{"formula": "orthorhombic titanium monosilicide (001)/rhombohedral Bi2GeTe4(0001) stack", "xc": "r2SCAN+rVV10", "remark": "this method failed a lab check: work of separation", "work of separation [J/m²]": 0.81}
{"formula": "Mg2Cu6B", "sg": "Fm-3m", "xc": "HSE06", "density of states within about 0.2 eV of the Fermi level [states/eV per atom]": 0.218}
{"formula": "Mg2Ir2Zn", "sg": "P4/mbm", "xc": "r2SCAN", "mean Bader charge (Mg) [e]": 1.60, "mean Bader charge (Ir) [e]": -1.68, "mean Bader charge (Zn) [e]": 0.17}
{"formula": "NaBrF2", "sg": "P63/mmc", "xc": "BEEF-vdW", "lowest optical phonon at the zone centre (negative if imaginary) [cm⁻¹]": -53.99}
{"formula": "Na3VS2Se2", "sg": "Cmm2", "xc": "r2SCAN+D3(BJ)-ATM", "mean electron mass [electron masses]": 2.97}
{"formula": "Sc2CuSi3", "sg": "Fmmm", "xc": "r2SCAN", "remark": "metallic, and in good metals electrons carry most of the heat", "bulk over shear modulus": 1.51, "longitudinal sound speed [km/s]": 7.25, "transverse sound speed [km/s]": 4.30, "mean sound speed [km/s]": 4.76, "Debye temperature [K]": 557, "minimum lattice thermal conductivity [W/(m K)]": 1.4}
{"formula": "NaSrSnNbO6", "sg": "F-43m", "xc": "BEEF-vdW", "volume [Å³ per atom]": 13.3}
{"formula": "trigonal SrMg2Sb2(10-11) contacted by tetragonal TaMoN(001)", "xc": "r2SCAN+rVV10 with HSE06 band edges", "remark": "this method failed a lab check: a barrier's change between two metals on one substrate", "electron barrier [eV]": 0.297, "hole barrier [eV]": 0.998}
{"formula": "Eu2CoS2O14Te2", "sg": "P-1", "xc": "r2SCAN+U", "mean Bader charge (Eu) [e]": 2.17, "mean Bader charge (Co) [e]": 1.50, "mean Bader charge (Te) [e]": 2.40, "mean Bader charge (S) [e]": 4.09, "mean Bader charge (O) [e]": -1.34}
{"formula": "AgSe2O5", "sg": "C2/c", "xc": "HSE06", "computed least direct gap [eV]": 1.68}
{"formula": "Ni8Sr2P", "sg": "Amm2", "xc": "r2SCAN", "computed band gap [eV]": 0.00}
{"formula": "AgCuGa2O4", "sg": "P-6m2", "xc": "DD-PBE0", "computed band gap [eV]": 1.78}
{"formula": "SrCu2O2", "sg": "I41/amd", "case": "O vacancy", "xc": "DD-RSH-CAM", "remark": "further charges may be stable", "transition level above valence band (+2/+1) [eV]": 0.44, "transition level below conduction band (+2/+1) [eV]": 3.75, "transition level above valence band (+1/0) [eV]": 1.42, "transition level below conduction band (+1/0) [eV]": 2.77, "transition level above valence band (0/-1) [eV]": 3.90, "transition level below conduction band (0/-1) [eV]": 0.29}
{"formula": "Rh3CaB2", "sg": "P6/mmm", "case": "(10-10) facet, outermost layer CaRh, subsurface B", "xc": "r2SCAN", "work function [eV]": 4.07}
{"formula": "Fe6ScGe4", "sg": "R-3m", "xc": "r2SCAN", "computed band gap [eV]": 0.00}
{"formula": "hexagonal Ga2S3", "case": "biaxial ε_∥ = +1%, (0001) plane", "xc": "HSE06", "computed smallest direct gap [eV]": 2.924, "experiment": "unstrained Ga2S3 (Cc): band gap 2.8 eV"}